Simulation summary

r2SCAN+rVV10 run on Al1 Cu1 Ta4 Te4 in P422 finished: net moment per formula unit = 0.00 μB
DFT-r2SCAN run on Fe2SiGe in P21 (remark: other calculations of this phase find no net moment) finished: net magnetic moment = 2.37 μB per formula unit
r2SCAN+U run on Fe2 O6 W1 in P42/mnm finished: net moment = 0.00 μB per formula unit
DFT-r2SCAN run on LaFe2Sb2 in I4/mmm finished: magnetic moment = 0.00 μB/formula unit
DFT-r2SCAN run on Al5 Cu2 Y1 in Immm finished: total spin moment = 0.00 μB/formula unit
DFT-r2SCAN run on S1 Sc2 in P4/nmm finished: magnetic moment = 0.37 μB per formula unit
BLYP run on Fe5Zn in Cmmm finished: total spin moment per formula unit = 10.88 μB
DFT-r2SCAN run on Ag1 Cl4 K3 in R3m finished: net magnetic moment = 0.00 μB per formula unit